First-principles data

When TlLu(SO4)2 in R-3 (gap: HSE06, wavelength: 589, thickness: 500) is calculated with PBE with spin-orbit coupling, by independent particles and with the shift to HSE06's gap, at long wavelengths, the n(0) (IPA, with SOC) is 1.76 and the Δn(ω→0) (IPA+SOC) is 0.001.